compound & symmetry & functional & result \\
\hline
SrCa$_2$ & P4/nmm & r2SCAN & Sr 4d partial density of states at the Fermi level per eV per Sr atom 1.02; Ca 3d partial density of states at the Fermi level per eV per Ca atom 0.67 \\
tetragonal Co$_2$PrB$_2$ & I4/mmm & r2SCAN & Pr 5d partial density of states at the Fermi level per eV per Pr atom 0.57; Co 3d partial density of states at the Fermi level per eV per Co atom 0.43; B 2p partial density of states at the Fermi level per eV per B atom 0.16 \\